Within r2SCAN meta-GGA, orthorhombic KH₅ (space group Imm2, no. 44) is found to have an energy above the convex hull of 47 meV/atom, a cohesive energy (E_coh) of 2.14 eV per atom and a calculated density of 1.04 g/cm^3.
Nitrogen substituting for selenium (N_Se) in monoclinic FeSbSe (space group P2₁/c, no. 14) was studied in r²SCAN with HSE06 band edges, where its number of unpaired electrons in the +3 charge state equals 2 and its number of unpaired electrons in the +2 charge state equals 1.
Within r2SCAN meta-GGA, orthorhombic ZrNbO₄F (space group P222₁, no. 17) is found to have a calculated direct gap E_g^dir of 3.62 eV.
Within Meep, on r²SCAN, tetragonal ReRu₂Al₃Ge₂ (space group P4mm, no. 99) is found to have an image contrast of the mask's dense lines of 95.7 % and a best focus (BF) difference between two pitches on the photomask of 5.0 nm.
In the lab, NbO2 (low-temperature tetragonal, I41/a) shows a static permittivity of 17.5 (along c, 298 K, IR reflectance oscillator fit). Within r2SCAN meta-GGA, monoclinic NbO₂ (niobium dioxide) (space group P2₁/c, no. 14) is found to have a static k value of 28.4.
Within r²SCAN+rVV10, monoclinic Na₃ScU₂Te₆ (space group C2/m, no. 12) is found to have a centroid of the occupied Te 5s PDOS (E_VBM = 0) of -11.19 eV, a Te 5p orbital occupancy per atom of 4.7 and a centroid of the occupied Te 5p PDOS (E_VBM = 0) of -2.80 eV.
Ag3Cr(PO4)2 (space group C2/m) was studied in r²SCAN+U (remark: has imaginary modes), where its frequency of the most unstable phonon mode equals -84 cm^-1, its maximum phonon wavenumber equals 1161 cm^-1 and its highest zone-center longitudinal optical phonon frequency equals 1158 cm^-1.
Negative charge carriers (e⁻) in hexagonal ErAgPb (space group P-62m, no. 189) was studied in HSE06 hybrid DFT, where its maximum power factor divided by relaxation time at 300 K equals 0.84 ×10¹⁰ W/(m K² s), its maximum power factor divided by relaxation time at 600 K equals 1.5 ×10¹⁰ W/(m K² s) and its maximum power factor divided by relaxation time at 900 K equals 3.1 ×10¹⁰ W/(m K² s).